compound  space group  expt.  method  result
KCuH2  Immm, No. 71  -  r²SCAN  density 2.77 g/cm³; energy above the lowest-energy combination of other phases -31 meV per atom; cohesive energy 2.55 eV/atom
NbOCl3·H2O  P1, No. 1  -  r²SCAN  density 2.45 g/cm³; energy above the lowest-energy combination of other phases 7 meV per atom; cohesive energy 4.20 eV/atom
vanadium monoxide (VO)  Cmc2_1, No. 36  VO (rock-salt, Fm-3m): density = 5.758 g/cm³ (287 K)  r2SCAN+U+rVV10  density 5.59 g/cm³
ThUAs2  P4/mmm, No. 123  -  r²SCAN  density 9.60 g/cm³; energy above the lowest-energy combination of other phases 14 meV per atom; cohesive energy 5.68 eV/atom; N(EF) 0.58 per eV per atom